DFT results

## AgSbO<sub>3</sub>/SrGe<sub>0.5</sub>Zr<sub>0.5</sub>O<sub>3</sub> heterostructure (substrate: SrTiO<sub>3</sub>(001))
a dielectric-dependent hybrid + spin-orbit coupling results
remark: this method failed a lab check: barrier for electrons
conduction-band edge of SrGe0.5Zr0.5O3 above that of AgSbO3: 4.674 eV